MgSc3Ir2 (#123) by DFT (PBEsol) => unit cell volume 113.4 Å³, number of formula units Z 1, volume per atom 18.91 Å³
In4AlAsSb4 (#160) by r2SCAN meta-GGA => cell volume V (hexagonal axes) 979.2 Å³, number of formula units Z 3
Pt3Se4Te2 (#156) by rVV10 => unit cell volume 209.0 Å³, number of atoms in the cell 9, volume per atom 23.22 Å³
ε-FeSi-type nickel monosilicide by r2SCAN meta-GGA => volume of the unit cell (Z = 4) 88.88 Å³, volume per atom 11.11 Å³
TiHf (Pmm2) by DFT (PBEsol) => unit-cell volume (6 atoms) 114.7 Å³
ScTi2N2 (#71) by PET-MAD-S 1.6 (machine-learned potential) => unit cell volume (10 atoms) 121.7 Å³
Hf4TlGaN2 (#187) by PET-OMat-S (machine-learned potential) => conventional cell volume 131.2 Å³, number of formula units Z 1
Sn3SiO8 (#10) by rigid-ion Morse (force field) => unit-cell volume 132.3 Å³, number of formula units Z 1
Li2BeGe (Imm2) by SevenNet-l3i5 (machine-learned potential) => unit-cell volume 101.8 Å³, number of formula units Z 2
triclinic copper tungstate (#2) by optB86b-vdW => volume of the unit cell 134.6 Å³, number of formula units Z 2
LiAl3Sb2Te2 (#115) by r²SCAN+rVV10 => unit cell volume 234.7 Å³, number of atoms in the cell 8, volume per atom 29.34 Å³
Cs2SnHgI6 (#148) by DFT-LDA => volume of the unit cell (hexagonal axes) 1254 Å³, number of atoms in the cell 30
TiCoMo (Imma) by DFT (PBEsol) => conventional cell volume 169.0 Å³, number of formula units Z 4, volume per atom 14.09 Å³
LaMn3O4 (#223) by HSE06 hybrid DFT => unit cell volume 212.8 Å³, number of atoms in the cell 16
Ti3Mo2Pt (#123) by r2SCAN meta-GGA => conventional cell volume 93.86 Å³, number of formula units Z 1
Cu2CdGeTe4 (#121) by GAM => volume of the unit cell 505.8 Å³, number of atoms in the cell 16
CaPdSn4 (#63) by r2SCAN meta-GGA => unit cell volume (24 atoms) 601.1 Å³
C15 RbBi2 by r2SCAN meta-GGA => unit cell volume 885.6 Å³, number of atoms in the cell 24
Pb5SiO8 (#2) by r²SCAN+rVV10 => unit cell volume (14 atoms) 215.7 Å³
Sc2TiN3 (#164) by r2SCAN meta-GGA => unit cell volume (6 atoms) 63.78 Å³
TiAgSn (#194) by MACE-MPA-0 (machine-learned potential) => unit cell volume 115.2 Å³, number of formula units Z 2
Y2SSe2 (Immm) by PET-OMAD-S (machine-learned potential) => unit cell volume 267.4 Å³, number of formula units Z 2
CrNi4Cu2Si (#139) by DFT (PBE) => unit cell volume 182.9 Å³, number of atoms in the cell 16
Al4SbAs3 (#215) by DFT (PBEsol) => cell volume V 197.4 Å³, number of atoms in the cell 8
CsRuIr2O6 (#63) by r2SCAN meta-GGA => cell volume (40 atoms) 692.4 Å³
CdMg5S5Se (#156) by HSE06 hybrid DFT => cell volume 284.2 Å³, number of formula units Z 1
Ca3Mg6BiSb2As3 (#157) by DFT (PBEsol) => unit cell volume (Z = 1) 384.1 Å³
InGa3S4 (#62) by r²SCAN+rVV10 => unit cell volume 721.3 Å³, number of formula units Z 4
zirconium diphosphide (ZrP2) (#62) by DFT (PBEsol) => unit-cell volume (Z = 4) 194.6 Å³
CsNaBi2Ti4O12 (#38) by MACE-MPA-0 (machine-learned potential) => cell volume V (40 atoms) 589.9 Å³, volume per atom 14.75 Å³
MoRuSi (#62) by r2SCAN meta-GGA => conventional cell volume (12 atoms) 167.2 Å³, volume per atom 13.93 Å³
TaVCSi (#160) by PET-OMat-S (machine-learned potential) => unit cell volume (hexagonal axes) 154.7 Å³, number of formula units Z 3